DFT results

| compound | space group | case | functional | calculated band-gap energy [eV] |
|---|---|---|---|---|
| Ba3As2O8 | R-3m | on the lattice of Ba3Ta2O8 | DFT-HSE06 | 5.73 |
| Cr2TiO5 | Cmcm | - | DFT-HSE06 | 3.36 |
| Sc4S3 | Cmmm | - | rMS-RPBEl | 0.00 |
| AsP3 | Pm | - | DFT-HSE06 | 0.00 |
| NbTaCu6Te8 | P-4m2 | - | DD-r²SCANH with spin-orbit coupling | 1.63 |
| Zr2HfSTe5 | Cm | -0.5% biaxial strain in the (001) plane | DFT (LDA) | 0.00 |
| CdNa2Ge2Se6 | Cc | on the r2SCAN+rVV10 structure | mBJ | 2.32 |
| MgLiRbTe2 | I-4m2 | - | revM11 | 7.33 |
| astatine iodide | Cmcm | - | DFT-HSE06 | 1.75 |
| VGaMg2O6 | R3 | - | DFT-HSE06 | 3.41 |
| RuCo2CuRh2Al6 | Pmm2 | - | DFT-r2SCAN | 0.00 |
| LiLa2AgO2Se2 | P-4m2 | - | DFT-HSE06 | 3.00 |